First-principles data

crystal & symmetry & system & method & remark & result \\
\hline
Rh$_{2}$Pd$_{2}$Pt & Cmcm & - & r²SCAN & - & free-carrier plasma frequency 5.60 eV; rms Fermi velocity ⟨v_F²⟩^(1/2) 3.44 ×10⁵ m/s; ρλ 6.25 ×10⁻¹⁶ Ω m²; ω$_{p}$,min 4.57 eV; largest principal value of ω$_{p}$ 6.25 eV; ρλ along the most favorable axis 5.13 ×10⁻¹⁶ Ω m² \\
amorphous Hf2Si2O5N2 & - & La on Hf's site, mean over sites, Fermi level at the valence band's top, against double hcp La and hcp Hf & r²SCAN & the same calculation in HSE06 failed its lab check in oxides; a learned potential made the glass & ΔH$_{f}$ of the defect, charge state 0 2.07 eV; ΔH$_{f}$ of the defect, charge state -1 2.46 eV \\